Calculated properties

| Formula | Symmetry | Method | Result |
|---|---|---|---|
| Ca1 La4 Mg5 | P4/mmm, tetragonal | SevenNet-l3i5 (machine-learned potential) | volume of the conventional unit cell 311.8 Å³; number of formula units Z 1 |
| Au3 Pt2 | I4/mmm, tetragonal | MACE-MPA-0 (machine-learned potential) | cell volume V (Z = 2) 170.2 Å³ |
| HgSe | R3m | DFT-r2SCAN | cell volume V (hexagonal axes, 18 atoms) 532.4 Å³ |
| Co2 Ge7 Th3 | Cmmm, orthorhombic | DFT-r2SCAN | volume of the unit cell (Z = 2) 462.5 Å³ |